First-principles data

Pd5Se4 (space group P21/c)
functional: r2SCAN
unit cell volume (18 atoms): 338.6 Å³

BaSr$_3$Hf$_4$Ge$_4$O$_{20}$ (space group P2, #3)
functional: r2SCAN
unit cell volume: 454.4 Å³
number of formula units Z: 1

In$_3$GaP$_4$ (indium gallium phosphide) (space group Pmm2, #25)
functional: HSE06
unit cell volume: 194.2 Å³
number of formula units Z: 1

In2TeSe (space group P3m1)
functional: SevenNet-0+D3(BJ) (machine-learned potential)
unit cell volume: 259.0 Å³
number of atoms in the cell: 8

Al2Ge2O7 (space group C2/m)
functional: HSE06
unit cell volume: 234.5 Å³
number of atoms in the cell: 22
volume per atom: 10.66 Å³

Mn-Ni-Pd compound MnNi$_2$Pd$_8$ (space group C2/m, #12)
functional: r2SCAN
unit cell volume: 314.6 Å³
number of atoms in the cell: 22

Zr$_4$CN$_3$ (space group Cmmm, #65)
functional: r2SCAN
unit cell volume (Z = 2): 197.2 Å³
volume per atom: 12.33 Å³

Zr-Ti-Pd compound ZrTiPd (space group I4mm, #107)
functional: EAM (force field)
remark: doubtful: it relaxed to a cell whose proportions differ from the given one's by over 8%
unit cell volume: 113.1 Å³
number of atoms in the cell: 6
volume per atom: 18.85 Å³

MnNiP (manganese nickel phosphide) (space group P4/nmm, #129)
functional: PBEsol
unit cell volume (Z = 2): 65.94 Å³
volume per atom: 10.99 Å³

rhombohedral lanthanum aluminum oxide
functional: MACE-MPA-0+D3(BJ) (machine-learned potential)
unit cell volume (hexagonal axes, Z = 6): 328.3 Å³

NaGd3N2F4 (space group P-3m1)
functional: PBE
unit cell volume (10 atoms): 148.6 Å³
volume per atom: 14.86 Å³

Ta-W-Co compound Ta$_3$W$_2$Co (space group Cmmm, #65)
functional: PET-OMat-S (machine-learned potential)
unit cell volume: 391.1 Å³
number of formula units Z: 4

CuZn$_7$Be$_7$InS$_{16}$ (space group R3m, #160)
functional: r2SCAN
unit cell volume (hexagonal axes, 96 atoms): 1680 Å³

Y$_6$MoO$_{12}$ (yttrium molybdenum oxide) (space group R$\bar{3}$, #148)
functional: r2SCAN
unit cell volume (hexagonal axes): 768.0 Å³
number of atoms in the cell: 57

BaGe$_3$ (barium germanide) (space group R$\bar{3}$m, #166)
functional: r2SCAN
unit cell volume (hexagonal axes, Z = 9): 913.6 Å³

Ba-Pd-Li compound BaPdLi$_2$ (space group R$\bar{3}$m, #166)
functional: PET-MAD-S 1.6 (machine-learned potential)
unit cell volume (hexagonal axes, 12 atoms): 292.8 Å³

Y$_3$ZnIn$_3$Ge$_2$ (yttrium zinc indium germanide) (space group P$\bar{6}$2m, #189)
functional: r2SCAN
unit cell volume (9 atoms): 202.0 Å³

K$_2$Cu(SeO$_3$)$_2$ (space group C2/m, #12)
functional: r2SCAN
unit cell volume (22 atoms): 333.3 Å³

Fe$_4$Mo$_3$O$_{14}$ (iron molybdenum oxide) (space group I$\bar{4}$2m, #121)
functional: r2SCANh
unit cell volume (84 atoms): 918.1 Å³

BaMg9Al3 (space group C2/m)
functional: r2SCAN
unit cell volume (Z = 2): 600.6 Å³

Mg-Zn-Al compound MgZnAl (space group P$\bar{6}$2m, #189)
functional: WC
unit cell volume (Z = 3): 158.3 Å³

Rb$_3$TaO$_4$ (rubidium tantalum oxide) (space group Cmc2$_1$, #36)
functional: r2SCAN+rVV10
unit cell volume: 2815 Å³
number of atoms in the cell: 128

Ti$_2$PtSiGe (space group I4/m, #87)
functional: r2SCAN+SOC
unit cell volume: 607.0 Å³
number of atoms in the cell: 40
volume per atom: 15.17 Å³

Sc-Zr-Zn compound ScZr$_2$Zn (space group I$\bar{4}$m2, #119)
functional: PBEsol
unit cell volume: 158.3 Å³
number of atoms in the cell: 8
volume per atom: 19.79 Å³